1. potassium niobate (KNbO3) (P4mm): vdW-DF2 unit cell volume (Z = 1) 69.41 Å³, volume per atom 13.88 Å³
2. GaZnSc2 (P4/mmm): DFT-r2SCAN unit cell volume 74.00 Å³, number of atoms in the cell 4